- Ba<sub>3</sub>SrZn<sub>2</sub>W<sub>2</sub>O<sub>12</sub> (R3m), Sr-site vacancy, optimal growth conditions for forming the defect: r2SCAN with HSE06 band edges (remark: further charges may be stable) formation energy with the Fermi level at midgap 1.54 eV
- chalcopyrite MgSiAs2 (I-42d), Al on Si's site, in the growth that favours it most: r2SCAN with HSE06 band edges (remark: further charges may be stable) formation energy with the Fermi level at midgap 0.35 eV